Task: estimate the DFT-r2SCAN result for orthorhombic CuSiTi (space group Pnma).
Answer: total magnetic moment per formula unit 0.00 μB

Q: What does DFT-r2SCAN give for tetragonal C3HfNNb3 (space group P4/mmm)?
A: The total magnetic moment per formula unit is 0.00 μB.

Q: What does DFT (LDA) give for CoPd3 (space group I4/mmm)?
A: The total magnetic moment per formula unit is 2.88 μB.

Q: What does DFT-r2SCAN give for tetragonal EuLi2SiTe4 (space group I-42m)?
A: The total magnetic moment per formula unit is 0.00 μB.

Q: What does r2SCAN+U give for orthorhombic FeNdO4Sr (space group Cmcm) (remark: 4f moments left out)?
A: The total magnetic moment per formula unit is 0.00 μB.

Q: What does OFR2 give for α-NiS (space group P63/mmc)?
A: The total magnetic moment per formula unit is 0.00 μB.

Task: estimate the vdW-DF result for IrCuO4 (space group Cmmm).
Answer: total magnetic moment per formula unit 0.14 μB

Task: estimate the r2SCAN+D4 result for orthorhombic Br3FSi (space group Pnma).
Answer: total magnetic moment per formula unit 0.00 μB

Task: estimate the DFT-HSE06 result for orthorhombic HgSe4Zn3 (space group Pmn21).
Answer: total magnetic moment per formula unit 0.00 μB

Q: What does DFT-r2SCAN give for tetragonal GeHTiZr (space group I4/mmm)?
A: The total magnetic moment per formula unit is 0.00 μB.

Task: estimate the PBE+U result for Li5Cr4CoO10 (space group R-3m) (remark: another spin order may be lower).
Answer: total magnetic moment per formula unit 12.0 μB

Q: What does DFT-HSE06 give for trigonal Al2O9Rh4 (space group P-3c1)?
A: The total magnetic moment per formula unit is 0.00 μB.

Task: estimate the DFT-HSE06 result for trigonal AsGa2P (space group P3m1).
Answer: total magnetic moment per formula unit 0.00 μB

Task: estimate the r2SCAN+rVV10 result for orthorhombic Hf2I3N3Zr (space group Pmmn).
Answer: total magnetic moment per formula unit 0.00 μB

Q: What does DFT-PBE give for PtNi2 (space group I4/mmm)?
A: The total magnetic moment per formula unit is 1.61 μB.

Q: What does DFT-r2SCAN give for hexagonal Al3LaPd2 (space group P6/mmm)?
A: The total magnetic moment per formula unit is 0.00 μB.